{"formula": "TiGeTe6", "sg": "C2/m", "case": "electron transport", "xc": "HSE06 + spin-orbit coupling", "S at carrier concentration 1e+18 cm⁻³ and T = 900 K [uV/K]": -24, "S at carrier concentration 1e+19 cm⁻³ and T = 900 K [uV/K]": -212, "S at carrier concentration 1e+20 cm⁻³ and T = 900 K [uV/K]": -255, "S at carrier concentration 1e+21 cm⁻³ and T = 900 K [uV/K]": -78}
{"formula": "MnScO3", "sg": "P21/c", "xc": "r2SCAN+U", "C44 [GPa]": 88.4, "C55 [GPa]": 85.9, "C66 [GPa]": 47.6, "C15 [GPa]": -37.1, "C25 [GPa]": -11.8, "C35 [GPa]": -28.3}
{"formula": "GeSi7O16", "sg": "Immm", "xc": "r²SCAN", "lattice thermal conductivity along the a axis at 300 K from the Boltzmann transport equation with r2SCAN [W/(m K)]": 41.81, "lattice thermal cond. κ_latt ∥ b (T = 300 K, r2SCAN, Boltzmann eq.) [W/(m K)]": 44.31, "c-axis κ_lat at 300 K from first-principles Boltzmann transport (r²SCAN) [W/(m K)]": 49.92, "r2SCAN BTE mean free path Λ50 at 50% thermal conductivity accumulation at 300 K [nm]": 98.5, "mean κ_lat at 300 K with no phonon–isotope scattering (r2SCAN phonon BTE) [W/(m K)]": 46.57, "four-phonon scattering fraction for heat-carrying modes at 300 K from the Boltzmann transport equation with r2SCAN [%]": 2.0}
{"formula": "Cu2BiRbF8", "sg": "I422", "xc": "r2SCAN+U", "occupation n_3d per Cu atom": 9.1, "centre of gravity of the occupied Cu 3d states with respect to the top of the valence band [eV]": -2.74, "occupation n_2p per F atom": 5.7, "centre of gravity of the occupied F 2p states with respect to the top of the valence band [eV]": -2.51}
{"formula": "TbRbSe2", "sg": "R-3m", "xc": "MS2", "E_f [eV per atom]": -1.83}
{"formula": "MnCrF5", "sg": "C2/c", "xc": "r2SCAN+U", "largest atomic magnetic moment [μB]": 4.15, "μ0M [T]": 0.00, "energy of the lowest non-ferromagnetic order relative to the ferromagnetic state [meV per magnetic atom]": -5}
{"formula": "Al2Cu2PdCoHf2", "sg": "P-4m2", "xc": "r²SCAN", "largest spin magnetic moment in an atom-centered sphere [μB]": 1.46}
{"formula": "Y3LaSe6(30-1) surface", "sg": "P21/m", "case": "outermost layer Se, subsurface 2 Se, from the bulk band edges", "xc": "r2SCAN+rVV10", "surface ionization energy [eV]": 5.96}